Computed values

- Ba2Bi2O2Te3 (C2/m): r²SCAN+rVV10 C44 20.6 GPa, C55 23.7 GPa, C66 21.7 GPa, C15 5.0 GPa, C25 4.6 GPa, C35 4.8 GPa
- intermetallic RuPt (P4/nmm): r²SCAN interband ε2 averaged over 800–2500 nm 99
- Mn2FeGe3 (manganese iron germanide) (Cmmm): r²SCAN Mn local moment 2.44 Bohr magnetons, Fe local moment 1.88 Bohr magnetons
- intermetallic Y3Rh3Ga8 (Immm): r²SCAN mean Y on-site force constant 96 N/m, mean Rh on-site force constant 145 N/m, mean Ga on-site force constant 114 N/m
- Hf5Al2C3 (hafnium aluminum carbide) (R-3m): r²SCAN interband ε2 averaged over 800–2500 nm 22
- intermetallic DyCd3 (Cmcm): r²SCAN intraband plasma frequency 4.66 eV, RMS Fermi velocity 6.63 ×10⁵ m/s, figure of merit ρ0λ 15.9 ×10⁻¹⁶ Ω m², ωp,min 3.94 eV, ħω_p (max) 5.36 eV, ρλ along the most favorable axis 11.8 ×10⁻¹⁶ Ω m²
- LiRaGaF6 (P312): r²SCAN formation energy relative to the convex hull 23 meV per atom, atomization energy per atom 4.64 eV per atom, D_calc 5.09 g/cm3, formation energy with SOC -3.402 eV per atom
- hafnium(IV) silicate (I4_1/amd), N on the O site neighboring Al on the Si site: r²SCAN (remark: Al_Si–N_O(+6) has rearranged away from the named sites; Al_Si–N_O(+6) may not be converged; Al_Si–N_O(+4) has rearranged away from the named sites) (+6/+4) thermodynamic transition level above the valence band edge -0.48 eV
- CaFeCoC2 (calcium iron cobalt carbide) (I-4m2), Cd on the Ca site, substitution level 1/5: TM (remark: doubtful: it includes the strain energy of another functional's geometry) ΔE_sub 2.77 eV
- Ca2Pb4Te3Se3 (Pmmn), 2/2 superlattice: HSE average distance between Se and its 6 nearest neighbours 3.116 Å
- intermetallic Zr3Fe2Co (P4/mmm): SevenNet-l3i5 (machine-learned potential) ΔEf -0.26 eV per atom
- La2PdGe2 (lanthanum palladium germanide) (C2/m): r²SCAN C11 120 GPa, C12 57.0 GPa, C13 46.2 GPa, C22 131 GPa, C23 56.1 GPa, C33 126 GPa
- VAsO2 (C2/m): r²SCAN+U magnetic moment per atom 0.00 μ_B/atom
- AgMnTe2 (silver manganese telluride) (P2_1/m): HSE calculated band gap 0.00 eV
- strontium hydride bromide (P4/nmm), T = 300 K: r²SCAN phononic part of the thermal conductivity for heat flow along the crystallographic a axis 4.0 W/mK, b-direction phonon thermal conductivity kph 4.0 W/mK, κL along c 2.4 W/mK
- intermetallic ScPd2In7 (I4/mmm): SOGGA N(E) within ~0.4 eV of EF 0.356 states/eV per atom
- K2ZrTeO6 (Fm-3m): r²SCAN+D3(BJ) lowest zone-center optical phonon frequency (negative if imaginary) 140.8 cm^-1, average ε∞ 3.939, directionally averaged long-wavelength refractive index 1.985, ne − no 0.000
- PbCrTeO6 (C2): r²SCAN effective hole mass 21° away from the [101] direction 2.0 m_e, b-axis hole effective mass 6.8 m_e, hole effective mass mh* at 22° from [100] 9.4 m_e
- silver zinc phosphate (I-4), +1.6% equibiaxial strain in (001): MS0 ΔE vs. the undeformed cell 1.438 meV per atom, mean biaxial stress (tension positive) 1.065 GPa
- YVN2 (yttrium vanadium nitride) (R-3m): HSE ΘD (elastic) 723.1 K
- Mg2Zn3S4Te (R3m): r²SCAN volume 22.5 Å³ per atom
- Rh2O3(II)-type diiron trioxide (100) (Pbcn), top layer O, then Fe: r²SCAN+U μ_loc (topmost Fe atoms) 3.72 Bohr magnetons
- Ca2Ni2Ge2N (C2/m): r²SCAN (remark: metallic, and in good metals electrons carry most of the heat) B/G 2.02, longitudinal sound velocity 5.14 km/s, transverse acoustic velocity 2.81 km/s, mean sound speed 3.13 km/s, T_Debye 367 K, minimal lattice thermal conductivity (k_min) 0.93 W/mK
- Co3Al2Si3 (cobalt aluminum silicide) (P-1), (001) slab, top layer a half layer of Si, then Al: r²SCAN electron work function 4.68 eV
- MgNbVO2F8 (Cm): BEEF-vdW ΔEf -3.09 eV per atom
- TiCu2Al3 (P4/mmm): vdW-DF-cx volume 14.0 Å³ per atom
- tetragonal ZnGeAs2(101)/cubic InP(110) junction: r²SCAN+rVV10 W_sep 0.89 J m-2, shortest distance across the interface 2.26 Å, dipole-induced potential shift at the interface -0.08 eV
- DyMgNi4H6 (F-43m): r²SCAN (remark: 4f moments left out) maximum local magnetic moment 0.53 Bohr magnetons, μ0M 0.00 T, magnitude of the spin polarization at the Fermi level 0.00 %, energetic preference for ferromagnetism over the lowest-lying alternative ordering -14 meV per magnetic atom
- cubic yttrium sesquioxide (Ia-3), C on the Y site, 24d: 0.28, 0, 0.25: HSE (+1/-1) thermodynamic transition level above the valence band edge 3.68 eV, (+1/-1) thermodynamic transition level below the conduction band edge 1.98 eV, (-1/-2) thermodynamic transition level above the valence band edge 5.18 eV, (-1/-2) thermodynamic transition level below the conduction band edge 0.47 eV, (-2/-3) thermodynamic transition level above the valence band edge 5.20 eV, (-2/-3) thermodynamic transition level below the conduction band edge 0.45 eV
- Cu2HfTe3 (copper hafnium telluride) (C2/m), antisite Hf on the Cu sublattice, Wyckoff site 4i, x = 0.05, y = 0, z = 0.15: r²SCAN with HSE06 band edges (remark: further charges may be stable) number of singly occupied orbitals in the +2 charge state 1, number of singly occupied orbitals in the +1 charge state 2
- CuGa5S8 (P-42m): r²SCAN ΔEf -0.78 eV per atom
- Nb3Te/4H-SiC(0001) interface: r²SCAN with HSE06 band edges (remark: this method failed its lab check) Schottky barrier to the conduction band 1.30 eV, Schottky barrier to the valence band 1.84 eV